[HSE06] CrMo2Zr3N6 (No. 156) (remark: not the ground state): magnetic moment = 2.26 μB/formula unit
[PBE] IrCrLa (No. 4): magnetic moment = 0.00 μB/formula unit
[r2SCAN] PtMo2P (No. 12): magnetic moment = 0.00 μB/formula unit
[r2SCAN] Mn3BaS4 (No. 152) (remark: the magnetic order is undecided): magnetic moment = 1.67 μB/formula unit
[r2SCAN+rVV10] ThPS (No. 129): magnetic moment = 0.00 μB/formula unit
[r2SCAN] CoZn2 (P-3m1): magnetic moment = 1.62 μB/formula unit
[r2SCAN+U] Cs3MnO4 (I-42m) (remark: the magnetic order is undecided): magnetic moment = 2.0 μB/formula unit
[r2SCAN] CaZnSiO4 (Pnma): magnetic moment = 0.00 μB/formula unit
[HSE06+D3] Li4NbSe2Br3 (P-6m2): magnetic moment = 0.00 μB/formula unit
[r2SCAN+rVV10] HgTlO (No. 12): magnetic moment = 0.00 μB/formula unit
[r2SCAN] Co3Fe2Si (No. 164): magnetic moment = 10.89 μB/formula unit
[PBEsol] Mn2Fe3 (C2/m) (remark: another spin order may be lower): magnetic moment = 8.02 μB/formula unit
[r2SCAN] Be6Fe6Hf (No. 12): magnetic moment = 11.48 μB/formula unit
[r2SCAN+rVV10] HgO (No. 15): magnetic moment = 0.00 μB/formula unit
[r2SCAN+U] K2NiO2 (I4/mmm): magnetic moment = 0.00 μB/formula unit
[r2SCAN+rVV10] Zn2GeO4 (No. 148): magnetic moment = 0.00 μB/formula unit
[r2SCAN] ULaSe2 (No. 166) (remark: the magnetic order is undecided): magnetic moment = 3.21 μB/formula unit
[v2-sregTM] BiMnCa2O6 (No. 12) (remark: other calculations of this phase find no net moment): magnetic moment = 3.00 μB/formula unit
[r2SCAN] In4CdNi (No. 140): magnetic moment = 0.00 μB/formula unit
[PBE] AlV2Ti (No. 131): magnetic moment = 0.00 μB/formula unit
[HSE06] TiFr2F6 (No. 186): magnetic moment = 0.00 μB/formula unit
[r2SCAN] FeCo2Rh (Pnma) (remark: another spin order may be lower): magnetic moment = 7.46 μB/formula unit
[PBE+U] Co2MnCs3F9 (No. 194): magnetic moment = 0.00 μB/formula unit
[r2SCAN] Zn3FeKF9 (No. 188) (remark: another spin order may be lower): magnetic moment = 4.00 μB/formula unit
[r2SCAN] Al4V2Sc (No. 139): magnetic moment = 0.00 μB/formula unit
[r2SCAN] Co8B (No. 225): magnetic moment = 12.99 μB/formula unit
[r2SCAN+rVV10] K2ZnCr4O14·2H2O (No. 2): magnetic moment = 0.00 μB/formula unit
[vdW-DF2] MnRbSb (No. 129): magnetic moment = 0.00 μB/formula unit
[HSE06] RuMnO3 (No. 161) (remark: doubtful; another spin order may be lower): magnetic moment = 3.0 μB/formula unit
[r2SCAN] AlIrU (No. 189) (remark: other calculations of this phase find no net moment): magnetic moment = 2.03 μB/formula unit
[r2SCAN+D4] Sc2ZrC2Bi2 (No. 160): magnetic moment = 0.00 μB/formula unit
[r2SCAN] Sn2Sc6O (No. 164) (remark: the magnetic order is undecided): magnetic moment = 4.87 μB/formula unit